Simulation summary

- AuLuSn (space group #186): WC unit cell volume 133.6 Å³, number of formula units Z 2
- Ca6As2Cl3Br3 (space group Pmmm): PBEsol unit cell volume 386.2 Å³, number of formula units Z 1
- L10 InMg: AM05 unit cell volume 45.47 Å³, number of atoms in the cell 2
- bischofite (MgCl2·6H2O): r2SCAN+D3 conventional cell volume 405.3 Å³, number of atoms in the cell 42
- AuCaPbZn2 (space group #107): HSE06 cell volume V (Z = 2) 227.4 Å³, volume per atom 22.74 Å³
- CrCsF3 (space group #15): r2SCAN+U volume of the conventional unit cell (20 atoms) 391.4 Å³
- SSe2SnY4 (space group #74): r2SCAN+rVV10 cell volume 789.1 Å³, number of formula units Z 4, volume per atom 24.66 Å³
- Ga5P3Sb2 (space group #44): r2SCAN cell volume 467.2 Å³, number of formula units Z 2